According to r²SCAN+rVV10, TlBaAg2Te4 (I4mm) has a unit cell volume (16 atoms) of 485.9 Å³.
According to HSE06, Al<sub>4</sub>Fe<sub>7</sub>Ga (P-3m1, No. 164) has a cell volume V of 157.1 Å³ and a number of atoms in the cell of 12.
According to PET-MAD-S 1.6 (machine-learned potential), MgSe<sub>2</sub>Zn (Cm, No. 8) has a unit cell volume of 196.4 Å³ and a number of formula units Z of 2.
At the r2SCAN level, Au<sub>2</sub>Ca<sub>5</sub>Ir (Pbam, No. 55) shows a cell volume V of 429.0 Å³ and a number of formula units Z of 2.
According to rev-vdW-DF2, HfNbW2C4 (Pmm2) has a unit cell volume (8 atoms) of 88.09 Å³.
According to r2SCAN, CuGa<sub>4</sub>Zn (Pmma, No. 51) has a cell volume of 193.4 Å³ and a number of formula units Z of 2.
At the PET-MAD-S 1.6 (machine-learned potential) level, GeN<sub>4</sub>Sn<sub>2</sub> (Pm, No. 6) shows a conventional cell volume of 211.5 Å³, a number of atoms in the cell of 14 and a volume per atom of 15.11 Å³.
According to r2SCAN, Sr4CaO5 (P3m1) has a unit-cell volume of 174.8 Å³, a number of atoms in the cell of 10 and a volume per atom of 17.48 Å³.